First-principles data

Crystal, Symmetry, Functional, Result, measured
B1 RbBr, -, PBE+D4, calculated band gap 4.19 eV, "band gap = 7.2 eV (rock salt, mostly low-temperature values)"
CsFeTiO4, F-43m, r²SCAN+U, formation energy -2.44 eV/atom, -
ordered Ge0.5Si0.5C, P-4m2, AM05, volume 11.1 Å³/atom, -
CaNiN, P-6m2, r²SCAN+rVV10, density 3.55 g/cm³; cohesive energy 4.58 eV/atom, -